First-principles data

At the DFT-r2SCAN level, the dilute point defect B_{Ge} in BaAu3Ge (P4/nmm) shows a dissolution energy at saturation of 1.32 eV and a volume change of the host lattice of -10.3 Å³ per solute atom.

At the r2SCAN+rVV10 level, C8H12O4 (P-1) shows a DOS effective mass m_d* of the conduction band of 7.5 m_e, a N_C (300 K) of 5.2e+20 per cm³, an energy difference between the first and second conduction bands of 0.01 eV, an effective mass of a hole (m*_h) of 13 m_e, a m_h* (DOS) of 13 m_e and an effective DOS N_v (T = 300 K) of 1.1e+21 per cm³.

At the DFT-r2SCAN level, Tb2NiAs2 (P63/mmc) shows an occupation n_5d per Tb atom of 2.1, an occupation n_3d per Ni atom of 9.0, a centre of gravity of the occupied Ni 3d states with respect to the Fermi energy of -1.63 eV, an occupation n_4s per As atom of 1.5, a centre of gravity of the occupied As 4s states with respect to the Fermi energy of -11.15 eV and an occupation n_4p per As atom of 3.9.

According to r2SCAN+U+rVV10, C6H12CaCoO12 (C2/c) has a main component V_zz of the EFG tensor at Ca of -1.73 ×10²¹ V/m², a η of the EFG at Ca of 0.36, a Ca quadrupolar coupling constant C_Q (absolute value) of 1.71 MHz, a frequency of the uppermost Ca NQR line of 0.361 MHz, a main component V_zz of the EFG tensor at Co of -10.7 ×10²¹ V/m² and a η of the EFG at Co of 0.84.

According to SCAN+rVV10, TiWAl10 (P312) ((0001) biaxial strain, ε = +1.5%) (remark: doubtful) has a maximum atom-resolved spin moment of 0.727 μ_B.

At the r2SCAN+rVV10 level, a neutral B interstitial in Y8Ge3TeSe4 (R-3m) (32-atom cell) shows a N(E) within ~0.4 eV of E_F of 0.268 states/eV per atom.

At the DFT-r2SCAN level, Ni2AlSi (Fm-3m) (remark: without LO-TO splitting) shows a highest Γ-point phonon frequency of 343 1/cm.

At the DFT-r2SCAN level, HfAl2Mn3 (P4/mmm) (+5.4% [100]/[001] shear strain) shows a N(E) within ~0.2 eV of E_F of 0.630 states/eV per atom, a spin polarisation of the electronic states near the Fermi level of -32.68 %, a maximum atom-resolved spin moment of 3.444 μ_B, a strain-induced change in total energy of 15.32 meV atom⁻¹ and a τ of 5.865 GPa.